Calculated properties

When antiperovskite Nd3AlC is calculated with DFT (r2SCAN), the bulk modulus B is 67 GPa.
When Ta2Nb2Pd (Fmmm, no. 69) is calculated with DFT (r2SCAN), the C11 is 227 GPa, the C12 is 168 GPa, the C13 is 172 GPa, the C22 is 230 GPa, the C23 is 162 GPa and the C33 is 279 GPa.
When SrNiPd2Ga4 (R-3m) is calculated with DFT (r2SCAN), the Ga 4p orbital occupancy per atom is 2.3 and the DOS-weighted average of E − E_F over occupied Ga 4p states is -3.42 eV.
We ran hybrid DFT (HSE06) on Ag3CrF7 (Cmmm, no. 65) and found that its computed energy band gap is 0.00 eV.
We ran PET-MAD-S 1.6 (machine-learned potential) on MgCd2WN4 (I-42m, no. 121) and found that its elastic stiffness coefficient c44 is 59.00 GPa, its Poisson's ratio (Voigt–Reuss–Hill average) is 0.325, its longitudinal sound velocity v_l (polycrystalline) is 5.124 km/s, its S-wave velocity of the polycrystalline material is 2.608 km/s and its elastic Debye temperature θ_D is 356.8 K.
We ran r²SCAN+rVV10 with HSE06 band edges on beryllium selenide (110) [F-43m] deposited on aluminum arsenide (110) [F-43m] and found that its valence band offset of the film with respect to the substrate is -0.60 eV and its conduction band offset of the film with respect to the substrate is 0.75 eV.
When L12 Ni3Ge (Pm-3m, no. 221) is calculated with r²SCAN, intrinsic part, bands filled at 300 K, the σ_SH (r2SCAN, spin ∥ spin current) is 0 ħ/e S/cm and the spin Hall conductivity (r2SCAN) is 45 ħ/e S/cm.
When ThCd3 (P6_3/mmc, no. 194) is calculated with DFT (r2SCAN), the product of resistivity and electron mean free path along the least favourable axis is 21.7 ×10⁻¹⁶ Ω m².